MACE-MPA-0 (machine-learned potential) run on ceria (CeO₂) finished: unit cell volume (Z = 4) = 162.9 Å³
GGA-PBEsol run on ZnS [Pmmn] finished: unit cell volume (Z = 6) = 251.7 Å³
MACE-MPA-0 (machine-learned potential) run on Na₂AgAuTe₂ [P6̄m2] finished: unit cell volume = 165.7 Å³, number of atoms in the cell = 6
MS0 run on ZnAl₂SnN₄ [I4̄] finished: unit cell volume = 189.6 Å³, number of atoms in the cell = 16
r²SCAN run on GdBi₆Te₂ [P3̄m1] finished: volume of the unit cell (Z = 1) = 324.2 Å³
PET-OMAD-S (machine-learned potential) run on Pd2SO [Fmmm] finished: unit-cell volume (32 atoms) = 482.1 Å³
PBEsol+D3(BJ) run on GeO₂ [Ama2] finished: volume of the conventional unit cell = 378.7 Å³, number of formula units Z = 8
GGA-PBEsol run on Fe3Co4Ga [P4/mmm] finished: cell volume = 88.96 Å³, number of formula units Z = 1
r²SCAN run on Mg₄LaAl₃ [P4/mmm] finished: volume of the conventional unit cell = 192.9 Å³, number of atoms in the cell = 8
PET-OMAD-S (machine-learned potential) run on BaCa₂Mg [P4/mmm] finished: volume of the unit cell (Z = 1) = 158.4 Å³
r²SCAN run on La2Ni2In [P4/mbm] finished: unit-cell volume = 225.4 Å³, number of formula units Z = 2, volume per atom = 22.54 Å³
GGA-PBEsol run on Sr₂BiNbO₆ [Pmm2] finished: unit cell volume (Z = 1) = 166.4 Å³
GAM run on Sc₂O₂Se [P3̄m1] finished: volume of the unit cell (Z = 1) = 74.74 Å³, volume per atom = 14.95 Å³
PET-MAD-S 1.6+D3(BJ) (machine-learned potential) run on CdHg₄Se₄Te [Imm2] finished: conventional cell volume (20 atoms) = 604.3 Å³, volume per atom = 30.22 Å³
TM run on KLaSn₂O₆ [C2/m] finished: unit cell volume = 376.0 Å³, number of atoms in the cell = 20
GGA-PBEsol run on Sr2Pt2Al [Immm] finished: unit-cell volume = 231.7 Å³, number of atoms in the cell = 10
r²SCAN run on BaLu₂O₄ [Cmcm] finished: volume of the conventional unit cell (28 atoms) = 423.1 Å³, volume per atom = 15.11 Å³
r²SCAN run on MnFe₄Si₃ [Im3̄m] finished: unit-cell volume (16 atoms) = 166.1 Å³, volume per atom = 10.38 Å³
PET-OMat-S (machine-learned potential) run on Au6CSi2 [P-62m] finished: volume of the unit cell (Z = 1) = 156.7 Å³
GGA-PBEsol run on CuAgCdSnSe₄ [I4̄] finished: volume of the conventional unit cell (16 atoms) = 408.4 Å³
r²SCAN run on Mg₄In₃Cd [P4/mmm] finished: unit cell volume = 177.7 Å³, number of atoms in the cell = 8, volume per atom = 22.22 Å³
r²SCAN run on Ba2Ge2AsP3 [C2] finished: cell volume V = 425.4 Å³, number of formula units Z = 2
r²SCAN run on Sc₂Rh₄ZnGa [P4/mmm] finished: conventional cell volume = 118.2 Å³, number of atoms in the cell = 8, volume per atom = 14.78 Å³
HSE run on AgSbS₂ [Fd3̄m] finished: unit-cell volume = 1374 Å³, number of formula units Z = 16